Simulation summary

ZrGa3 in Pm-3m, cubic was studied in DFT-r2SCAN, where its unit cell volume (Z = 1) equals 68.40 Å³.
Within DFT-PBEsol, RuWMo2 in Fm-3m is found to have a unit cell volume (Z = 4) of 240.4 Å³.
Within r2SCAN+rVV10, LiBiO2 in Ibam, orthorhombic is found to have a unit cell volume (Z = 8) of 447.7 Å³.
hcp tantalum in P63/mmc, hexagonal was studied in DFT-PBEsol, where its unit cell volume equals 36.24 Å³, its number of atoms in the cell equals 2 and its volume per atom equals 18.12 Å³.
Sc2SeTe2 in R-3m, rhombohedral was studied in PBE+D3(BJ), where its unit cell volume (hexagonal axes) equals 388.6 Å³ and its number of atoms in the cell equals 15.
Y3SiTe6 in P-1, triclinic was studied in r2SCAN+rVV10, where its unit cell volume (Z = 2) equals 678.6 Å³ and its volume per atom equals 33.93 Å³.
MnFeCoNi in Pmm2 was studied in DFT-PBEsol, where its unit cell volume equals 42.58 Å³, its number of formula units Z equals 1 and its volume per atom equals 10.65 Å³.
LaTiO2S in P4/mmm was studied in DFT-PBE, where its unit cell volume (Z = 1) equals 76.91 Å³.
NaLi2F3 in Immm, orthorhombic was studied in DFT-PBEsol, where its unit cell volume (Z = 2) equals 115.1 Å³.
W3MoS12 in P4/mmm, tetragonal was studied in DFT-PBEsol, where its unit cell volume equals 398.7 Å³ and its number of formula units Z equals 1.
CoPd4Cu in P4/mmm, tetragonal was studied in DFT-r2SCAN, where its unit cell volume (Z = 1) equals 82.86 Å³.
Within r2SCAN+U+rVV10, Na2CeMnCl8 in P2/m, monoclinic is found to have a unit cell volume (12 atoms) of 309.7 Å³ and a volume per atom of 25.81 Å³.